Q: What does revPBE give for K (space group Im3̄m)?
A: The bulk modulus is 3 GPa.
Measurements on it find a bulk modulus of 3.1 GPa (293 K).

Q: What does r²SCAN give for MgHfGa₂ (space group P4/mmm)?
A: The bulk modulus is 95 GPa.

Task: estimate the GGA-PBEsol result for ZnIr₂Se₄ (space group Fd3̄m).
Answer: bulk modulus 99 GPa

Q: What does r²SCAN give for Ba₂LaHg₂Zn (space group P4/mmm)?
A: The bulk modulus is 33 GPa.